Computed values

- Co2Mg3Sm4 (#10): DFT-r2SCAN DOS(EF) 0.76 per eV per atom, bare electronic specific heat coefficient γ 16.02 mJ/(mol K²), density 5.81 g/cm³, total mag. moment w/o 4f contribution 0.00 μB per formula unit
- W62Zr21N17 glass: DFT-r2SCAN (remark: a learned potential made the glass; some cells are partly ordered) Fermi-level density of states 0.58 per eV per atom, γ_bare 1.7 ×10⁻⁴ k_B/K per atom
- WO2 (#136): r²SCAN+U DOS(EF) 0.05 per eV per atom, bare electronic specific heat coefficient γ 0.36 mJ/(mol K²), density 10.23 g/cm³, density of states at the Fermi level with spin-orbit coupling 0.05 per eV per atom [experiment: WO2 (monoclinic, P21/c): density = 10.8 g/cm³ (298 K)]
- non-crystalline Ni64Si36: DFT-r2SCAN (remark: a learned potential made the glass; some cells are partly ordered) Fermi-level density of states 0.39 per eV per atom, γ_bare 1.11 ×10⁻⁴ k_B/K per atom
- non-crystalline Zr67W28Al5: DFT-r2SCAN (remark: a learned potential made the glass; some cells are partly ordered) Fermi-level density of states 0.97 per eV per atom, γ_bare 2.8 ×10⁻⁴ k_B/K per atom
- non-crystalline Cu58.6Zr41.4: DFT-r2SCAN (remark: a learned potential made the glass) Fermi-level density of states 0.74 per eV per atom, γ_bare 2.0 ×10⁻⁴ k_B/K per atom
- non-crystalline Ni60Nb40 (at.%): DFT-r2SCAN (remark: a learned potential made the glass) Fermi-level density of states 0.89 per eV per atom, γ_bare 2.5 ×10⁻⁴ k_B/K per atom
- C15 Ru2Sm: DFT-r2SCAN DOS(EF) 0.88 per eV per atom, bare electronic specific heat coefficient γ 6.24 mJ/(mol K²), density 10.77 g/cm³, total mag. moment w/o 4f contribution 0.32 μB per formula unit
- Mo58Si12B6N24 glass: DFT-r2SCAN (remark: a learned potential made the glass) Fermi-level density of states 0.49 per eV per atom, γ_bare 1.4 ×10⁻⁴ k_B/K per atom
- non-crystalline Mo70B30 (at.%): DFT-r2SCAN (remark: a learned potential made the glass) Fermi-level density of states 0.55 per eV per atom, γ_bare 1.6 ×10⁻⁴ k_B/K per atom
- non-crystalline Zr79Nb21: DFT-r2SCAN (remark: a learned potential made the glass; some cells are partly ordered) Fermi-level density of states 1.1 per eV per atom, γ_bare 3.2 ×10⁻⁴ k_B/K per atom
- Am2FrCl8 (#12): r²SCAN+rVV10 DOS(EF) 0.64 per eV per atom, bare electronic specific heat coefficient γ 16.5 mJ/(mol K²), density 5.57 g/cm³, formation enthalpy with spin-orbit coupling -2.236 eV/atom, density of states at the Fermi level with spin-orbit coupling 0.85 per eV per atom
- Eu2ScMoO6 (P21/c): r²SCAN+U DOS(EF) 0.96 per eV per atom, bare electronic specific heat coefficient γ 22.6 mJ/(mol K²), density 7.04 g/cm³
- TaFr2Po3O12 (#166): DFT-r2SCAN DOS(EF) 0.18 per eV per atom, bare electronic specific heat coefficient γ 7.6 mJ/(mol K²), density 7.67 g/cm³, formation enthalpy with spin-orbit coupling -1.320 eV/atom, density of states at the Fermi level with spin-orbit coupling 0.19 per eV per atom
- Mo70N30 glass (at.%): DFT-r2SCAN (remark: a learned potential made the glass; some cells are partly ordered) Fermi-level density of states 0.53 per eV per atom, γ_bare 1.6 ×10⁻⁴ k_B/K per atom
- non-crystalline W76Si24: DFT-r2SCAN (remark: a learned potential made the glass) Fermi-level density of states 0.54 per eV per atom, γ_bare 1.6 ×10⁻⁴ k_B/K per atom
- Ru2Er3Ge3 (#63): DFT-r2SCAN DOS(EF) 0.36 per eV per atom, bare electronic specific heat coefficient γ 6.80 mJ/(mol K²), density 9.83 g/cm³
- non-crystalline Ni51Ta49: DFT-r2SCAN (remark: a learned potential made the glass) Fermi-level density of states 0.82 per eV per atom, γ_bare 2.3 ×10⁻⁴ k_B/K per atom
- non-crystalline Mo77Si23: DFT-r2SCAN (remark: a learned potential made the glass) Fermi-level density of states 0.67 per eV per atom, γ_bare 1.9 ×10⁻⁴ k_B/K per atom
- Co2O5P (#141): r²SCAN+U DOS(EF) 0.12 per eV per atom, bare electronic specific heat coefficient γ 2.16 mJ/(mol K²), density 4.38 g/cm³
- W36Si14N50 glass: DFT-r2SCAN (remark: a learned potential made the glass) Fermi-level density of states 0.22 per eV per atom, γ_bare 0.61 ×10⁻⁴ k_B/K per atom
- non-crystalline Ni50W28B22: DFT-r2SCAN (remark: a learned potential made the glass) Fermi-level density of states 0.64 per eV per atom, γ_bare 1.8 ×10⁻⁴ k_B/K per atom
- amorphous Cu62Y38: DFT-r2SCAN (remark: a learned potential made the glass) Fermi-level density of states 0.68 per eV per atom, γ_bare 1.9 ×10⁻⁴ k_B/K per atom
- Tb2Pt9Ge3 (C2/c): DFT-r2SCAN (remark: 4f levels left out) DOS(EF) 0.35 per eV per atom, bare electronic specific heat coefficient γ 11.5 mJ/(mol K²), density 16.2 g/cm³, formation enthalpy with spin-orbit coupling -0.803 eV/atom
- CoHo6Te2 (#189): r²SCAN+rVV10 DOS(EF) 0.82 per eV per atom, bare electronic specific heat coefficient γ 17.46 mJ/(mol K²), density 9.47 g/cm³, total mag. moment w/o 4f contribution 2.06 μB per formula unit, formation enthalpy with spin-orbit coupling -0.750 eV/atom
- Pd4Co3SrO12 (#204): r²SCAN+U DOS(EF) 0.35 per eV per atom, bare electronic specific heat coefficient γ 16.8 mJ/(mol K²), density 6.85 g/cm³
- NaCuCoO4 (P2/m): r²SCAN+U DOS(EF) 0.41 per eV per atom, bare electronic specific heat coefficient γ 6.79 mJ/(mol K²), density 4.62 g/cm³